First-principles data

BaPtGa (space group P2_13)
functional: PET-OMat-S (machine-learned potential)
unit-cell volume (12 atoms): 333.0 Å³
volume per atom: 27.75 Å³

YSb3Se6 (space group P2_1/c)
functional: r²SCANh
unit-cell volume: 1199 Å³
number of atoms in the cell: 40

Mg3Rh4Ga (space group P4/mmm)
functional: DFT-r2SCAN
unit-cell volume: 115.1 Å³
number of formula units Z: 1

LaNi4As2 (space group P4_2/mnm)
functional: DFT-PBE
unit-cell volume: 210.7 Å³
number of atoms in the cell: 14

ordered W0.375Mo0.625N (space group P-3m1)
functional: DFT-PBE
remark: doubtful: the cells may differ in a second way, such as a distortion that only some of them made, so their differences needn't come from the stated change
unit-cell volume (16 atoms): 161.7 Å³
volume per atom: 10.11 Å³

K2AuAs (space group Cmcm)
functional: DFT-r2SCAN
unit-cell volume: 471.4 Å³
number of atoms in the cell: 16

ScVB2 (space group Pmn2_1)
functional: DFT-PBEsol
unit-cell volume (8 atoms): 85.75 Å³
volume per atom: 10.72 Å³

ordered ScVSi0.5Ge0.5 (space group I4mm)
functional: DFT-PBEsol
unit-cell volume: 196.5 Å³
number of atoms in the cell: 12
volume per atom: 16.37 Å³

Sr4TeSI2 (space group P2/m)
functional: DFT-PBEsol
unit-cell volume (Z = 1): 264.5 Å³
volume per atom: 33.06 Å³

Mg3(BO3)(CO3)(OH) (space group Cm)
functional: DFT-HSE06
unit-cell volume: 482.6 Å³
number of formula units Z: 4

VNbCN (space group P3m1)
functional: DFT-r2SCAN
unit-cell volume: 39.37 Å³
number of formula units Z: 1

Ta2W2Re (space group I4/mmm)
functional: DFT-r2SCAN
unit-cell volume (10 atoms): 163.9 Å³

BiCuOS (space group P4/nmm)
functional: DFT-r2SCAN
unit-cell volume: 128.4 Å³
number of atoms in the cell: 8

Na2Si2O5 (space group P4/mmm)
functional: MACE-MPA-0+D3(BJ) (machine-learned potential)
unit-cell volume (9 atoms): 86.94 Å³

Ac2ZnMnO6 (space group C2/m)
functional: r²SCAN+U
unit-cell volume (20 atoms): 246.6 Å³
volume per atom: 12.33 Å³

Mg2Cu3Sb (space group R-3m)
functional: MACE-MPA-0 (machine-learned potential)
unit-cell volume (hexagonal axes): 303.5 Å³
number of atoms in the cell: 18
volume per atom: 16.86 Å³